Within r²SCAN, BaSrTiO4 (space group I4mm) (at 300 K) is found to have a heat capacity at constant volume (C$_v$) of 2.39 MJ/(m³ K) and a cubic-to-harmonic force ratio in percent at classical thermal displacements of 13.
Within r2SCAN+rVV10, Sn2O3 (space group C2/m) (at 600 K) is found to have a heat capacity at constant volume (C$_v$) of 2.48 MJ/(m³ K) and a cubic-to-harmonic force ratio in percent at classical thermal displacements of 22.
SrSiF6 (space group R-3m) (at 300 K) was studied in r²SCAN, where its heat capacity at constant volume (C$_v$) equals 2.72 MJ/(m³ K) and its cubic-to-harmonic force ratio in percent at classical thermal displacements equals 13.